Computed values

Ti$_{2}$PtNi (space group P2$_{1}$/m) | r²SCAN | mean distance from the Ti site to its 7 nearest neighbours: 2.657 Å